Computed values

## Bi₂GeSe₄ (R3m)
r2SCAN+rVV10 results
remark: without LO-TO splitting
highest optical phonon frequency at Γ: 204 cm⁻¹

## AgMg2InTe4 (I-42m), (101) surface, ending in half a plane of Ag over Te
r2SCAN+rVV10 results
ESS − EV (filled surface states): 0.24 eV
mean tensile surface stress (τ11 + τ22)/2: 0.0 N/m